First-principles data

crystal, space group, theory, result
orthorhombic TaCBr, "Pmmn, No. 59", r2SCAN+rVV10, net magnetic moment per formula unit 0.00 μB
NiTh2S4, P21, r2SCANh, total spin moment 0.00 μB per formula unit
rhombohedral Np3PbCs3S8, "R-3m, No. 166", r2SCAN+rVV10, total magnetic moment per formula unit 10.00 μB
rhombohedral Y2Po3, "R-3m, No. 166", r²SCAN, total spin moment 0.00 μB per formula unit